Calculated properties

[r²SCAN] Cl₁₀Cu₃K₄ (No. 139): energy above the convex hull = 21 meV atom⁻¹, cohesive energy of the solid = 3.10 eV per atom, Fermi-level density of states = 0.22 per eV per atom, band value of the electronic specific heat coefficient = 9.0 mJ/(mol K²), ρ = 2.92 g/cm3
[r²SCAN] BaAuSn2 (C2/c): energy above the convex hull = 49 meV atom⁻¹, cohesive energy of the solid = 3.62 eV per atom, Fermi-level density of states = 0.36 per eV per atom, band value of the electronic specific heat coefficient = 3.36 mJ/(mol K²), ρ = 8.07 g/cm3, ΔEf with SOC = -0.632 eV per atom
[PBEsol+DMFT] Co₇Rh (No. 225), +4.5% biaxial strain in the (001) plane, other dimensions held: Sommerfeld constant = 168.32 mJ/(mol K²)
[PBEsol+DMFT] Mn₄TiZr (No. 216): Sommerfeld constant = 48.750 mJ/(mol K²)